Calculated properties

Calculations on tetragonal VCoGa2 (space group P4/mmm) with GGA-PBEsol yield a Debye temperature from elastic constants of 440.5 K.
Calculations on triclinic W3RuS4 (space group P-1) with GGA-PBEsol yield a Debye temperature from elastic constants of 371.1 K.
With DFT-LDA, we obtain for tetragonal VGeSi (space group I4mm) a Debye temperature from elastic constants of 629.9 K.
Calculations on monoclinic InAl7N5P3 (space group Pm) with MACE-MPA-0 (machine-learned potential) yield a Debye temperature from elastic constants of 549.3 K.
With GGA-PBEsol, we obtain for Li2TlAsI6 (space group R-3) a Debye temperature from elastic constants of 128.1 K.
Calculations on Cs2HgTe2 (space group Ibam) with MACE-MPA-0+D3(BJ) (machine-learned potential) yield a Debye temperature from elastic constants of 105.6 K.
With GGA-PBEsol, we obtain for orthorhombic Ag2Cu7 (space group Immm) a Debye temperature from elastic constants of 280.9 K.
Calculations on monoclinic Sc2Ta3C4 (space group C2/m) with GGA-PBEsol yield a Debye temperature from elastic constants of 546.7 K.
With HSE, we obtain for tetragonal HfCdGa2 (space group P4/mmm) a Debye temperature from elastic constants of 288.7 K.
With SevenNet-0 (machine-learned potential), we obtain for monoclinic KNaIn2As2 (space group Cm) (1:1 superlattice) a Debye temperature from elastic constants of 142.2 K.